Computed values

Compound	Space group	Theory	Computed smallest valence-to-conduction band separation at the same k-point [eV]
Fe2SiO4	Pnma	r2SCAN+D4	0.45